{"compound": "Zr6O11", "space_group": "Pmm2", "method": "r²SCAN + SOC", "remark": "The undoped crystal's own electrons and holes change the coefficient by 10 μV/K or more up to 10¹⁸ per cm³ at 600 K and up to 10¹⁹ at 900 K, and the second set's often at heavier doping and lower temperature too. Those values hang on the gap, and on giving electrons and holes the same relaxation time. r2SCAN usually makes a gap too narrow. HSE06 gives these bands a gap of 1.15 eV", "Seebeck coefficient α at 600 K without doping [μV K⁻¹]": 4}
{"compound": "ordered Mg0.5Hg0.5Te", "space_group": "Pmn2_1, orthorhombic", "method": "r²SCAN + SOC", "remark": "The undoped crystal's own electrons and holes change the coefficient by 10 μV/K or more up to 10¹⁸ per cm³ at 900 K, and the second set's often at heavier doping and lower temperature too. Those values hang on the gap, and on giving electrons and holes the same relaxation time. r2SCAN usually makes a gap too narrow. HSE06 gives these bands a gap of 1.14 eV", "intrinsic Seebeck coefficient along the a axis at 600 K [μV K⁻¹]": -320, "intrinsic Seebeck coefficient along the a axis at 900 K [μV K⁻¹]": -220, "Seebeck coefficient along b at zero doping and T = 600 K [μV K⁻¹]": -632, "Seebeck coefficient along b at zero doping and T = 900 K [μV K⁻¹]": -412, "intrinsic S_cc(600 K) [μV K⁻¹]": -482, "intrinsic S_cc(900 K) [μV K⁻¹]": -300}
{"compound": "SrAs3", "space_group": "C2/m, monoclinic", "method": "r²SCAN + SOC", "remark": "The undoped crystal's own electrons and holes change the coefficient by 10 μV/K or more up to 10²⁰ per cm³ at 300 K, up to 10²⁰ at 600 K and up to 10²⁰ at 900 K, and the second set's often at heavier doping and lower temperature too. Those values, of which some even have their sign reversed, hang on the overlap, and on giving electrons and holes the same relaxation time. r2SCAN can close a real gap", "intrinsic S(300 K) along the σ_max axis [μV K⁻¹]": 30, "intrinsic S(600 K) along the σ_max axis [μV K⁻¹]": 30, "intrinsic S(900 K) along the σ_max axis [μV K⁻¹]": 22, "intrinsic S at room temperature along the principal axis with the second-largest σ [μV K⁻¹]": -12, "intrinsic S at T = 600 K along the principal axis with the second-largest σ [μV K⁻¹]": -29, "intrinsic S at T = 900 K along the principal axis with the second-largest σ [μV K⁻¹]": -43}
{"compound": "YPSe2S2", "space_group": "P-1, triclinic", "method": "r²SCAN + SOC", "intrinsic S(900 K) along the σ_max axis [μV K⁻¹]": -525, "intrinsic S at T = 900 K along the principal axis with the second-largest σ [μV K⁻¹]": -461, "zero-doping Seebeck coefficient at 900 K in the third most conductive principal direction [μV K⁻¹]": 370}
{"compound": "kermesite (Sb2OS2)", "method": "r²SCAN + SOC", "intrinsic S(900 K) along the σ_max axis [μV K⁻¹]": -761, "intrinsic S at T = 900 K along the principal axis with the second-largest σ [μV K⁻¹]": 210, "zero-doping Seebeck coefficient at 900 K in the third most conductive principal direction [μV K⁻¹]": 763}
{"compound": "GaCa3As3", "space_group": "Pnma, orthorhombic", "method": "HSE06 + SOC", "intrinsic Seebeck coefficient along the a axis at 600 K [μV K⁻¹]": -255, "intrinsic Seebeck coefficient along the a axis at 900 K [μV K⁻¹]": -170, "Seebeck coefficient along b at zero doping and T = 600 K [μV K⁻¹]": -470, "Seebeck coefficient along b at zero doping and T = 900 K [μV K⁻¹]": -404, "intrinsic S_cc(600 K) [μV K⁻¹]": 670, "intrinsic S_cc(900 K) [μV K⁻¹]": 496}
{"compound": "SrAg2GeSe4", "space_group": "I222", "method": "r²SCAN + SOC", "remark": "The undoped crystal's own electrons and holes change the coefficient by 10 μV/K or more up to 10¹⁹ per cm³ at 600 K and up to 10¹⁹ at 900 K, and the second set's often at heavier doping and lower temperature too. Those values hang on the gap, and on giving electrons and holes the same relaxation time. r2SCAN usually makes a gap too narrow. HSE06 gives these bands a gap of 0.73 eV", "intrinsic S_cc(300 K) [μV K⁻¹]": -218, "intrinsic S_cc(600 K) [μV K⁻¹]": -151, "intrinsic S_cc(900 K) [μV K⁻¹]": -122}
{"compound": "NbNaSe2", "space_group": "P6_3/mmc, hexagonal", "method": "r²SCAN + SOC", "remark": "The undoped crystal's own electrons and holes change the coefficient by 10 μV/K or more up to 10¹⁸ per cm³ at 600 K and up to 10¹⁹ at 900 K, and the second set's often at heavier doping and lower temperature too. Those values hang on the gap, and on giving electrons and holes the same relaxation time. r2SCAN usually makes a gap too narrow. HSE06 gives these bands a gap of 0.97 eV", "intrinsic Seebeck coefficient along the a axis at 600 K [μV K⁻¹]": -39, "intrinsic Seebeck coefficient along the a axis at 900 K [μV K⁻¹]": 5}
{"compound": "RhZrP", "space_group": "Pnma, orthorhombic", "method": "r²SCAN + SOC", "remark": "The undoped crystal's own electrons and holes change the coefficient by 10 μV/K or more up to 10²¹ per cm³ at 300 K, up to 10²¹ at 600 K and up to 10²¹ at 900 K, and the second set's often at heavier doping and lower temperature too. Those values, of which some even have their sign reversed, hang on the overlap, and on giving electrons and holes the same relaxation time. r2SCAN can close a real gap. HSE06 gives these bands no gap", "intrinsic S_cc(300 K) [μV K⁻¹]": 8, "intrinsic S_cc(600 K) [μV K⁻¹]": -14, "intrinsic S_cc(900 K) [μV K⁻¹]": -27}
{"compound": "BiSbTe3", "space_group": "R3m, rhombohedral", "method": "r²SCAN + SOC", "remark": "The undoped crystal's own electrons and holes change the coefficient by 10 μV/K or more up to 10¹⁹ per cm³ at 300 K, up to 10²⁰ at 600 K and up to 10²⁰ at 900 K, and the second set's often at heavier doping and lower temperature too. Those values hang on the gap, and on giving electrons and holes the same relaxation time. r2SCAN usually makes a gap too narrow. HSE06 gives these bands a gap of 0.06 eV", "intrinsic S_cc(300 K) [μV K⁻¹]": 140, "intrinsic S_cc(600 K) [μV K⁻¹]": 163, "intrinsic S_cc(900 K) [μV K⁻¹]": 145}
{"compound": "RhAgS2", "space_group": "P2_1/m, monoclinic", "method": "r²SCAN + SOC", "remark": "The undoped crystal's own electrons and holes change the coefficient by 10 μV/K or more up to 10¹⁸ per cm³ at 600 K and up to 10¹⁹ at 900 K, and the second set's often at heavier doping and lower temperature too. Those values, of which some even have their sign reversed, hang on the gap, and on giving electrons and holes the same relaxation time. r2SCAN usually makes a gap too narrow. HSE06 gives these bands a gap of 1.62 eV", "Seebeck coefficient α at 600 K without doping [μV K⁻¹]": -537, "Seebeck coefficient α at 900 K without doping [μV K⁻¹]": -387}
{"compound": "Au2SrBa4O8", "space_group": "I4/mmm, tetragonal", "method": "r²SCAN + SOC", "intrinsic Seebeck coefficient along the a axis at 900 K [μV K⁻¹]": -694, "intrinsic S_cc(900 K) [μV K⁻¹]": 278}